Calculated properties

Task: estimate the PET-OMAD-S (machine-learned potential) result for tetragonal Ti$_{2}$Ag (No. 139).
Answer: unit cell volume (6 atoms) 99.15 Å³ and volume per atom 16.53 Å³

Q: What does r²SCAN give for monoclinic BaNa$_{2}$GeSSe$_{3}$ (No. 8)?
A: The unit cell volume (Z = 2) is 431.2 Å³.